DFT results

r²SCAN+SOC gives lithium indium sulfide (LiInS2) (P-4m2, #115) a unit cell volume (4 atoms) of 90.69 Å³.
r2SCAN gives rubidium lithium tin oxide (Rb2Li2SnO4) (P2_1/c, #14) a volume of the conventional unit cell (36 atoms) of 595.8 Å³.
PBEsol gives strontium magnesium tin selenide (SrMgSnSe4) (Fdd2, #43) a unit-cell volume of 6294 Å³, a number of formula units Z of 32 and a volume per atom of 28.10 Å³.
vdW-DF predicts that LaIr2Ga2 intermetallic (I4/mmm, #139) has a volume of the unit cell (Z = 2) of 200.5 Å³ and a volume per atom of 20.05 Å³.
vdW-DF3-opt1 predicts that thallium selenide (Tl2Se) (P-3m1, #164) has a unit-cell volume (Z = 1) of 94.02 Å³.
LDA gives GeBr4 (I-42m, #121) a cell volume V (Z = 2) of 308.7 Å³.
HSE06 predicts that copper indium molybdenum selenide (Cu2In2Mo9Se11) (C2/c, #15) has a cell volume V of 2015 Å³ and a number of formula units Z of 4.
PET-OMat-S (machine-learned potential) gives InGaAl2Se2S4 (Pm, #6) a volume of the unit cell of 254.4 Å³ and a number of atoms in the cell of 10.
PBEsol gives SnPbC3Si3 (Pm, #6) a cell volume of 123.5 Å³ and a number of formula units Z of 1.
MACE-MPA-0 (machine-learned potential) predicts that scandium indium gallium oxide (ScInGa2O6) (R3, #146) has a unit-cell volume (hexagonal axes, 30 atoms) of 336.2 Å³.
r²SCAN+U gives BiCuNpO6 (Cc) a unit cell volume of 500.0 Å³ and a number of atoms in the cell of 36.
r2SCAN predicts that Rh5B2 (C2/c) has a unit-cell volume of 326.5 Å³ and a number of atoms in the cell of 28.
LDA gives Pd7Te2 (R-3) a volume of the conventional unit cell (hexagonal axes, Z = 9) of 1289 Å³.
PBEsol gives vanadium nitride (VN) (P6_3/mmc, #194) a unit cell volume (4 atoms) of 33.72 Å³ and a volume per atom of 8.430 Å³.
PET-OMAD-S (machine-learned potential) gives PNO (Cc, #9) a unit cell volume of 153.1 Å³, a number of formula units Z of 4 and a volume per atom of 12.76 Å³.
revTPSS gives CrB-type NiB a cell volume V (Z = 4) of 62.56 Å³ and a volume per atom of 7.820 Å³.